Computed values

Ba5Ta2O9Cl2 (P63/mmc)
functional: DFT (r2SCAN)
elastic stiffness C11: 104 GPa
elastic stiffness C12: 38.2 GPa
elastic stiffness C13: 28.8 GPa
elastic stiffness C33: 99.8 GPa
elastic stiffness C44: 10.6 GPa

CoTl on top of a-ZrO2
functional: r²SCAN with HSE06 band edges
remark: a learned potential made the glass; doubtful
p-type Schottky barrier: 3.85 eV

NaAl(CN2)2 (Pbcn)
functional: DFT (r2SCAN)
average Bader volume per Na atom: 8.1 Å³
average Bader volume per Al atom: 3.5 Å³
average Bader volume per C atom: 6.2 Å³
average Bader volume per N atom: 15.7 Å³

La2YAlC (P4/mmm)
functional: DFT (r2SCAN)
CIELAB lightness L*: 77
redness (a*): -2
color parameter b*: 5
CIE 1976 a,b chroma: 6